tetragonal CoRu4Sc5 in P4/mmm / r2SCAN / unscreened plasma energy of free electrons: 5.65 eV / least unscreened plasma energy over polarisations: 4.28 eV / lowest plasmon: 11.42 eV / sunlight absorbed by an opaque piece: 42 % / daylight through a 10 nm film: 34 % / width of hyperbolic range: 0.00 eV
cubic Al12Nb in Im-3 / r2SCAN / unscreened plasma energy of free electrons: 3.59 eV / lowest plasmon: 16.31 eV / plasmonic quality −ε1/ε2 at 633 nm: 0.45 / sunlight absorbed by an opaque piece: 28 % / daylight through a 10 nm film: 9 % / mean interband ε2 from 800 to 2500 nm: 80
trigonal Ga2GeNi2 in P-3m1 / r2SCAN / unscreened plasma energy of free electrons: 5.12 eV / least unscreened plasma energy over polarisations: 3.80 eV / lowest plasmon: 16.47 eV / plasmonic quality −ε1/ε2 at 633 nm: 0.07 / sunlight absorbed by an opaque piece: 43 % / daylight through a 10 nm film: 24 %
La3Bi7 in Cmmm / r2SCAN+rVV10 / unscreened plasma energy of free electrons: 4.46 eV / least unscreened plasma energy over polarisations: 3.57 eV / lowest plasmon: 13.54 eV / plasmonic quality −ε1/ε2 at 633 nm: 0.22 / sunlight absorbed by an opaque piece: 34 % / daylight through a 10 nm film: 19 %
tetragonal InMgSrY in P4mm / r2SCAN / unscreened plasma energy of free electrons: 3.32 eV / least unscreened plasma energy over polarisations: 2.00 eV / lowest plasmon: 10.93 eV / plasmonic quality −ε1/ε2 at 633 nm: 0.34 / sunlight absorbed by an opaque piece: 42 % / daylight through a 10 nm film: 30 %
hexagonal AgHoPb in P63mc / r2SCAN / unscreened plasma energy of free electrons: 1.96 eV / least unscreened plasma energy over polarisations: 1.39 eV / lowest plasmon: 12.77 eV / sunlight absorbed by an opaque piece: 48 % / daylight through a 10 nm film: 17 % / width of hyperbolic range: 0.00 eV
tetragonal Mg5Pt3 in I4/mcm / r2SCAN / unscreened plasma energy of free electrons: 4.96 eV / least unscreened plasma energy over polarisations: 4.82 eV / lowest plasmon: 8.83 eV / plasmonic quality −ε1/ε2 at 633 nm: 0.86 / sunlight absorbed by an opaque piece: 30 % / daylight through a 10 nm film: 35 %
rhombohedral Pd2Te3 in R-3c / r2SCAN+rVV10 / unscreened plasma energy of free electrons: 3.89 eV / least unscreened plasma energy over polarisations: 3.75 eV / lowest plasmon: 17.18 eV / plasmonic quality −ε1/ε2 at 633 nm: 0.20 / sunlight absorbed by an opaque piece: 34 % / daylight through a 10 nm film: 21 %